First-principles data

Calculations on Na2SrS2 (P-3m1) with DFT-r2SCAN yield a cell volume V (5 atoms) of 122.9 Å³.
With r²SCAN+D4, we obtain for CeCo3B2 (P6/mmm) a unit cell volume of 65.22 Å³ and a number of atoms in the cell of 6.
With PBEsol+D3(BJ), we obtain for KIF2 (P63/mmc) a unit cell volume of 197.6 Å³ and a number of formula units Z of 2.
With BEEF-vdW, we obtain for triclinic Ta4Zr (P-1) a conventional cell volume of 96.26 Å³ and a number of formula units Z of 1.